First-principles data

r2SCAN+rVV10 gives Sc2CBr2 (R-3m) a minimum scandium–carbon bond distance d_min of 2.36 angstrom and a minimum scandium–bromine bond distance d_min of 2.72 angstrom. r2SCAN predicts that SmMn6Sn6 (P6/mmm) has a minimum manganese–tin bond distance d_min of 2.80 angstrom and a minimum samarium–tin bond distance d_min of 3.09 angstrom. r2SCAN predicts that BaMg2Ag2 (I4/mmm) has a minimum magnesium–silver bond distance d_min of 2.86 angstrom and a minimum barium–silver bond distance d_min of 3.54 angstrom. r2SCAN+rVV10 predicts that BaMgCdAs2 (P3m1) has a minimum cadmium–arsenic bond distance d_min of 2.72 angstrom, a minimum magnesium–arsenic bond distance d_min of 2.73 angstrom and a minimum barium–arsenic bond distance d_min of 3.30 angstrom. r2SCAN gives SbPO4 (Cmcm) a minimum phosphorus–oxygen bond distance d_min of 1.52 angstrom and a minimum antimony–oxygen bond distance d_min of 2.14 angstrom. r2SCAN predicts that Pd3Pt4In (C2/m) has a shortest Pt–Pt bond length of 2.75 angstrom, a shortest Pd–Pd bond length of 2.78 angstrom and a minimum palladium–indium bond distance d_min of 2.79 angstrom. r2SCAN predicts that AlP2O6F (C2/c) has a minimum phosphorus–oxygen bond distance d_min of 1.48 angstrom, a minimum aluminum–oxygen bond distance d_min of 1.84 angstrom and a minimum aluminum–fluorine bond distance d_min of 2.07 angstrom. r2SCAN predicts that Ba2Ag2Au3 (Cmcm) has a shortest Au–Au bond length of 2.76 angstrom, a minimum silver–gold bond distance d_min of 2.82 angstrom and a minimum barium–gold bond distance d_min of 3.32 angstrom. r2SCAN+U+rVV10 predicts that Ni(UO2)2(AsO4)2·12H2O (P-1) has a minimum hydrogen–oxygen bond distance d_min of 0.97 angstrom, a minimum arsenic–oxygen bond distance d_min of 1.68 angstrom, a minimum uranium–oxygen bond distance d_min of 1.79 angstrom and a minimum nickel–oxygen bond distance d_min of 2.05 angstrom. r2SCAN predicts that ZrTi2Fe3 (P4/mmm) has a minimum titanium–iron bond distance d_min of 2.60 angstrom and a minimum zirconium–iron bond distance d_min of 2.77 angstrom. r2SCAN predicts that Mg2CoIr5B2 (P4/mbm) has a minimum iridium–boron bond distance d_min of 2.15 angstrom, a minimum cobalt–iridium bond distance d_min of 2.57 angstrom and a minimum magnesium–boron bond distance d_min of 2.61 angstrom. r2SCAN gives Sr2Al3Si (R-3m) a shortest Al–Al bond length of 2.83 angstrom, a minimum aluminum–silicon bond distance d_min of 2.92 angstrom and a minimum strontium–silicon bond distance d_min of 3.32 angstrom.